Within DFT-PBE, a neutral boron vacancy defect in AlB2-type NbB2 (supercell size: 24 atoms) is found to have a density of states within about 0.4 eV of the Fermi energy of 0.272 states/eV per atom.
Within DFT-r2SCAN, ThTi2Si2C (P4/mmm) is found to have a crystallographic density Dx of 6.65 g/cm^3, a formation energy ΔEcp relative to the most competing phases of -18 meV/atom, a cohesive energy of the solid of 6.23 eV atom⁻¹ and a Fermi-level density of states of 0.50 per eV per atom.
Within DFT-HSE06, Na2FeAgAs2 (P-4m2) is found to have a calculated direct gap Eg^dir of 1.03 eV.
NaTiO(PO4) (Cc) was studied in r2SCAN+rVV10, where its net spin moment equals 0.0 μB per atom.
HgBeCl3 (P-1) was studied in r2SCAN+rVV10, where its formation enthalpy equals -1.3 eV atom⁻¹.
The (001) face of chlorargyrite (AgCl) (thickness t = 8.2 Å) was studied in DFT-r2SCAN, where its surface energy equals 0.2 J/m2.
Within DFT-PBE, CaGa4 (Fmmm) is found to have a V/N of 21 A^3/atom.
CuCo2S3 (Imm2) was studied in DFT-r2SCAN, where its V/N equals 17 A^3/atom.